crystal & symmetry & case & method & remark & result \\
\hline
Sc$_{2}$Na$_{13}$As$_{3}$ & P$\bar{3}$m1, #164 & - & r²SCAN & - & formation energy per atom -0.35 eV per atom \\
Pt$_{2}$PdB & Imma, #74 & - & r²SCAN & - & ⟨ε$_{2}$^inter⟩ (800–2500 nm) 36 \\
Fe$_{3}$O$_{4}$(100) (Fd$\bar{3}$m)/NaYS$_{2}$(10$\bar{1}$4) (R$\bar{3}$m) interface & - & - & r2SCAN+rVV10 & - & shortest distance across the interface 2.20 angstrom; interface dipole -0.35 eV \\
baddeleyite (ZrO$_{2}$) & - & Al$_{\mathrm{Zr}}$-Cl$_{\mathrm{O}}$ associate & HSE & the host may rearrange around Al_Zr–Cl_O(+4) & transition level (4+/0) above E$_{v}$ 0.71 eV; transition level (4+/0) below E$_{c}$ 4.50 eV \\
MnTiO$_{3}$(01$\bar{1}$2) (R$\bar{3}$)/MgAs$_{4}$(100) (P4$_{1}$2$_{1}$2) interface & - & - & r2SCAN+rVV10 & - & interface separation energy 0.751 J/m^2; shortest distance across the interface 1.93 angstrom; interface dipole -0.580 eV \\
Nb$_{5}$As$_{3}$ & Pnma, #62 & - & r²SCAN & - & per-atom electron population of the occupied Nb(4d) states 4.4; DOS-weighted average of E − E$_{F}$ over occupied Nb 4d states -2.86 eV; per-atom electron population of the occupied As(4s) states 1.4; DOS-weighted average of E − E$_{F}$ over occupied As 4s states -12.58 eV; per-atom electron population of the occupied As(4p) states 3.5; DOS-weighted average of E − E$_{F}$ over occupied As 4p states -4.84 eV \\
Ta$_{3}$BC$_{2}$ & Cmcm, #63 & - & r²SCAN & - & magnetic moment 0.00 Bohr magnetons per atom \\
LuRh4B4 & I41/acd & - & r²SCAN & - & principal component of the electric field gradient at the boron site -0.54 ×10²¹ V/m²; asymmetry parameter η of the B EFG tensor 0.40; magnitude of the B quadrupole coupling constant 0.533 MHz; highest nuclear quadrupole resonance frequency of boron 0.274 MHz \\